DFT results

We ran r²SCAN+rVV10 on half-Heusler CaAuBi and found that its g(EF) is 0.090 per eV per atom.

We ran r2SCAN meta-GGA on La3Rh3Te4 [I-43d] and found that its g(EF) is 1.41 per eV per atom.

We ran r2SCAN meta-GGA on Ca2PdScO6 [P21/c] and found that its g(EF) is 0.47 per eV per atom.

We ran r2SCAN meta-GGA on Hf6NbAl5 [Cmmm] and found that its g(EF) is 0.61 per eV per atom.

We ran r2SCAN meta-GGA on Pd3Pt2Ag [P4/mmm] and found that its g(EF) is 1.18 per eV per atom.

We ran r2SCAN meta-GGA on Ni3Zn [Cmmm] and found that its g(EF) is 0.76 per eV per atom.

When Ti3CuGa3 [C2/m] is calculated with r2SCAN meta-GGA, the g(EF) is 0.52 per eV per atom.

We ran r2SCAN meta-GGA on BaRh2SnP [I4mm] and found that its g(EF) is 0.40 per eV per atom.

We ran r2SCAN meta-GGA on Mn2Co4Zn2C [I4/mmm] and found that its g(EF) is 0.51 per eV per atom.

When SmAgAs2 [P4/nmm] is calculated with r2SCAN meta-GGA, the g(EF) is 0.20 per eV per atom.

When Co2Fe3Sn(PO4)6 [P1] is calculated with r²SCAN+U, the g(EF) is 0.23 per eV per atom.

When Zr12RhIn3 [P4/mmm] is calculated with r2SCAN meta-GGA, the g(EF) is 1.03 per eV per atom.